Computed values

When PdNiTe$_2$ (space group P$\bar{1}$) is calculated with HSE06, the calculated band gap is 0.00 eV.

When OsMg$_2$TlO$_6$ (space group P$\bar{3}$1c) is calculated with HSE06, the calculated band gap is 2.19 eV.

When a random alloy of Hf0.625Zr0.375O2 (space group Pbca) is calculated with HSE06, the calculated band gap is 5.64 eV.

When Bi$_2$As$_2$Se$_4$TeS (space group P2/m) is calculated with SCAN0 (remark: doubtful), the calculated band gap is 1.25 eV.

When MoFeBiSbO$_7$ (space group Cc) is calculated with HSE06, the calculated band gap is 1.61 eV.

We ran optB86b-vdW on AsTe$_2$ (space group P$\bar{3}$m1) and found that its calculated band gap is 0.00 eV.

We ran r²SCANh on WLu$_2$O$_6$ (space group P4$_2$/mnm) and found that its calculated band gap is 3.97 eV.

We ran r²SCAN on Sn$_3$La$_5$ (space group P6$_3$/mcm) and found that its calculated band gap is 0.00 eV.

When LiGaTi2O6 (space group Cm) is calculated with PBEsol, the calculated band gap is 2.93 eV.

When PbC$_2$O$_4$ (space group P$\bar{1}$) is calculated with HSE06, the calculated band gap is 4.15 eV.

We ran HSE06 on CuKRbF$_6$ (space group P312) and found that its calculated band gap is 2.06 eV.

We ran HSE06 on ZnCoY$_2$C (space group P4/mmm) and found that its calculated band gap is 0.00 eV.